NbMoN2 (Pmc21) by SevenNet-0 (machine-learned potential) -> volume of the conventional unit cell 85.66 Å³, number of formula units Z 2
Y2FeS4 (Pbam) by r²SCAN+rVV10 -> volume of the conventional unit cell 289.1 Å³, number of formula units Z 2, volume per atom 20.65 Å³
Ti8V2C3N3 (No. 156) by PET-OMAD-S (machine-learned potential) -> volume of the conventional unit cell (Z = 1) 178.9 Å³
SnGeSe2 (No. 166) by r²SCAN -> volume of the conventional unit cell (hexagonal axes) 295.9 Å³, number of formula units Z 3
copper cobalt titanium selenide (CuCoTiSe4) (No. 74) by PET-OMat-S (machine-learned potential) -> volume of the conventional unit cell 548.7 Å³, number of formula units Z 4
CdZn(SeCN)4 (No. 82) by r²SCAN -> volume of the conventional unit cell (28 atoms) 618.2 Å³, volume per atom 22.08 Å³
strontium cadmium fluoride (SrCd3F8) (No. 221) by r²SCAN -> volume of the conventional unit cell 165.2 Å³, number of formula units Z 1
platinum bismuth telluride (PtBiTe) (No. 31) by r²SCAN -> volume of the conventional unit cell (Z = 2) 158.6 Å³, volume per atom 26.43 Å³
ZrNI (R-3m) by optB86b-vdW -> volume of the conventional unit cell (hexagonal axes) 377.6 Å³, number of atoms in the cell 18
TaBiV2O10 (Amm2) by PET-OMat-S (machine-learned potential) -> volume of the conventional unit cell 464.1 Å³, number of atoms in the cell 28
CdHg2SeTe2 (No. 119) by PBEsol+SOC -> volume of the conventional unit cell (Z = 2) 386.9 Å³
intermetallic UNiBi2 (No. 129) by PET-OMat-S (machine-learned potential) (remark: not the ground state) -> volume of the conventional unit cell 190.4 Å³, number of atoms in the cell 8, volume per atom 23.80 Å³